Simulation summary

DFT-r2SCAN run on tetragonal Ca2Pd5Zn2In in P4/mbm finished: density of electronic states at ε_F = 0.29 per eV per atom
DFT-r2SCAN run on trigonal Cr2C in P-3m1 finished: max. atomic-sphere spin moment m_s = 1.29 μB
DFT-r2SCAN run on ZrV2P in Cmcm finished: electric field gradient (EFG) V_zz at zirconium nuclei = -3.85 ×10²¹ V/m², η of the EFG at Zr = 0.25, absolute value of the nuclear quadrupole coupling constant of zirconium = 16.4 MHz, max. NQR freq. (Zr) = 4.86 MHz, electric field gradient (EFG) V_zz at vanadium nuclei = -2.65 ×10²¹ V/m², η of the EFG at V = 0.81
r2SCAN+U run on tetragonal Tl2Ra2Cu2HgO8 in I4mm finished: ρ = 9.65 g/cm3, DFT+SOC formation energy = -1.310 eV/atom